NaTaO$_3$ in R3c
functional: evGW0@r²SCAN
calculated band gap: 4.74 eV
observed: NaTaO3 (Pnma): band gap = 3.91 eV

ZnIn$_2$SnO$_6$ in R3, (01$\bar{1}$2) facet
functional: r²SCAN+rVV10
surface energy: 1.58 J/m2